Computed values

As2 Mn2 Na2 O9 (Cm) was studied in r²SCAN+U, where its net magnetisation equals 0.00 μB per formula unit.
Within r²SCAN+rVV10, Ag1 Co6 Cu4 Ni1 (Cm) (remark: another spin order may be lower) is found to have a magnetic moment of 11.89 μB/formula unit.